{"compound": "Na4GaAl2Ge3O12Br", "space_group": "Cc", "method": "r²SCAN", "unit cell volume (Z = 4) [Å³]": 1516, "volume per atom [Å³]": 16.48}